Simulation summary

hybrid DFT (HSE06) gives the (101) surface plane of LaZnPO (#129) (outermost layer La, subsurface ZnO, from the bulk band edges) a surface ionization energy of 3.09 eV.